DFT results

Calculations on CaBi2SiO6 in P21, monoclinic with DFT (r2SCAN) yield a density of 6.88 g/cm³, an energy above competing phases of 18 meV/atom and a cohesive energy of 5.11 eV/atom.
With HSE06 + SOC, we obtain for holes in NASICON-type KSn2(PO4)3 (remark: The holes are so heavy that they may hop rather than move in bands, which the calculation assumes) a highest power factor over relaxation time (300 K) of 4.2 ×10¹⁰ W/(m K² s), a highest power factor over relaxation time (600 K) of 4.5 ×10¹⁰ W/(m K² s) and a highest power factor over relaxation time (900 K) of 5.0 ×10¹⁰ W/(m K² s).
Calculations on ScAg2Zn intermetallic in P4mm, tetragonal with DFT (LDA) yield a density of states within about 0.2 eV of the Fermi level of 0.686 states/eV per atom and a mean Fermi velocity of 3.745 10⁵ m/s.
Calculations on Cs3KAs2O5 in Cm, monoclinic with DFT (r2SCAN) yield a field gradient Vzz (K) of 5.86 ×10²¹ V/m², a field gradient's asymmetry (K) of 0.05, a quadrupole coupling size (K) of 8.54 MHz and a highest NQR line (K) of 4.27 MHz.
With DFT (r2SCAN), we obtain for the dysprosium ruthenium silicide DyRu2Si2 in I4/mmm, tetragonal a mean Bader basin volume (Dy) of 15.8 Å³, a mean Bader basin volume (Ru) of 19.4 Å³ and a mean Bader basin volume (Si) of 13.9 Å³.
With r²SCAN+U, we obtain for the lanthanum manganese rhodium oxide LaMn3Rh4O12 in Im-3, cubic (remark: has imaginary modes; without LO-TO splitting) a highest zone-center phonon of 659 cm-1.
With DFT (r2SCAN), we obtain for the molybdenum manganese carbide MoMn5C2 in Cmmm, orthorhombic a volume of 12 Å³/atom.
With DFT (r2SCAN), we obtain for Ca2MgSnN in P4/mmm a unscreened plasma energy of free electrons of 3.40 eV, a least unscreened plasma energy over polarisations of 2.23 eV, a lowest plasmon of 2.01 eV, a width of clear window above plasmon of 0.00 eV, a sunlight absorbed by an opaque piece of 59 % and a daylight through a 10 nm film of 53 %.
Calculations on the indium aluminum arsenide In2AlAs3 in C2, monoclinic with PET-OMat-S+D3(BJ) (machine-learned potential) yield a formation energy of -0.2 eV/atom.
Calculations on Sn2CrTe2F2 in P-4m2 (+4.5% biaxial strain in the (001) plane, other dimensions held) with hybrid DFT (HSE06) (remark: not the ground state) yield a calculated band gap of 0.0 eV.
Calculations on the cesium niobium molybdenum telluride CsNbMoTe4 in Pbcm, orthorhombic (temperature: 300) with DFT (r2SCAN) yield a lattice thermal conductivity along c at 300 K by the Boltzmann equation in r2SCAN of 2.51 W/(m K).
With r²SCAN+rVV10, we obtain for the calcium magnesium antimonide Ca2MgSb2 in Cmc21, orthorhombic (at 600 K) a cubic forces at classical thermal displacements percent of harmonic of 26, a four phonon percent of heat carrying phonons scattering of 22 and a tunnelling percent of conductivity of 19.
Calculations on the sodium beryllium antimonide NaBeSb in P-6m2, hexagonal with DFT (PBEsol) yield a formation energy of -0.1 eV/atom.
With r²SCAN shifted to the HSE06 gap, we obtain for Cs2NaSbF6 in R-3m, rhombohedral a refractive index at long wavelengths of 1.60, an electronic permittivity of 2.56, a refractive index at 589 nm of 1.63, a birefringence at long wavelengths of 0.005, a birefringence at 589 nm of 0.002 and a Abbe number of 34.
With DFT (PBEsol), we obtain for NaAlSn2O6 in R3 an elastic constant C33 of 253.1 GPa, an elastic constant C44 of 85.10 GPa, a highest zone-centre vibration of the computed cell of 712.7 cm⁻¹, a Poisson's ratio (Hill average) of 0.269, a longitudinal speed of sound in a polycrystal of 6.861 km/s and a transverse speed of sound in a polycrystal of 3.858 km/s.
Calculations on the (001) facet of tin hexaselenohypodiphosphate in P21/c, monoclinic (outermost layer Se, subsurface Sn) with r²SCAN+rVV10 yield a surface energy of 0.3 J/m2.
With r²SCAN+rVV10, we obtain for C12H7BrCl2O3S in P-1, triclinic a volume of 12 Å³/atom.
With HSEsol, we obtain for CdAlSiN3 in P21 a lowest optical phonon at the zone centre (negative if imaginary) of 117.3 cm⁻¹.
Calculations on Sr2TeBr2 in R-3m, rhombohedral (+2.25% uniaxial strain along [0001]) with HSE06+D3 yield a lowest optical phonon at the zone centre (negative if imaginary) of 51.91 cm⁻¹.
With DFT (r2SCAN), we obtain for the magnesium iron rhodium arsenide Mg2FeRhAs2 in Ibam, orthorhombic a largest spin moment within a sphere of 2.72 μB.
With DFT (r2SCAN), we obtain for amorphous Ge48Si12Se40 (remark: a learned potential made the glass) a static dielectric constant of 18.359.
With r²SCAN+U, we obtain for the cobalt gold fluoride CoAu2F8 in P21/c, monoclinic an electron effective mass of 2.00 m_e.
With DFT (r2SCAN), we obtain for ScMnRh2 intermetallic in P4/mmm, tetragonal a magnetic moment of 1.1 μB/atom.
With DFT (r2SCAN), we obtain for NbMnB2 in Pnma a bulk modulus of 254 GPa.
With DFT (r2SCAN), we obtain for ZrAg2 intermetallic in I4/mmm, tetragonal a colour CIELAB (L*) of 79, a colour CIELAB (a*) of -1, a colour CIELAB (b*) of 7 and a colour CIELAB (C*) of 7.
Calculations on YSF in R-3m with DFT (r2SCAN) yield a bulk modulus of 83 GPa.
With hybrid DFT (HSE06), we obtain for scheelite-type hafnium(IV) silicate a calculated least direct gap of 6.89 eV.
Calculations on Fe2Pd4Au3 in C2/m with r²SCAN + SOC yield a magnetic anisotropy constant of 1.10 MJ/m³, a magnetic anisotropy energy of 0.47 meV per magnetic atom, a magnetic anisotropy field of 4.3 T, a magnetic hardness parameter of 1.85, a bound on the energy product of 81 kJ/m³ and a spin magnetisation of 0.64 T.
With DD-RSH-CAM, we obtain for V_F in Ag2Zr(SeO3)2F2 in Cmce, orthorhombic (site 8f at 0 0.15 0.39) a transition level above valence band (+1/-1) of 4.16 eV and a transition level below conduction band (+1/-1) of 1.38 eV.
With DFT (r2SCAN), we obtain for ordered Na2Cd0.5Zn0.5Si2O6 in C2, monoclinic an electron density of states mass of 0.53 m_e, an effective density of conduction states at 300 K of 9.7e+18 per cm³, a distance to the next conduction band of 1.38 eV, a hole mass of 6.5 m_e, a hole density of states mass of 8.5 m_e and an effective density of valence states at 300 K of 6.2e+20 per cm³.
With r²SCAN+rVV10, we obtain for Cs3TbY2S6 in C2/m a hole mass (along a) of 0.74 m_e, a hole mass (along b) of 0.74 m_e and a hole mass (normal to the ab plane) of 4.7 m_e.
With DFT (r2SCAN), we obtain for the (110) facet of barium platinum silicide BaPt2Si2 in C2/c, monoclinic (outermost layer Ba, subsurface Si) an outer atoms move out from slab middle (Ba) of -0.10 Å.